{"compound": "orthorhombic AlCuNi", "space_group": "Cmcm", "method": "DFT-PBEsol", "minimum optical phonon frequency ω_min at the Γ point (imaginary modes negative) [1/cm]": 92.61}
{"compound": "cubic SnCuPdTi", "space_group": "F-43m", "method": "DFT (r2SCAN)", "calculated E_gap [eV]": 0.00}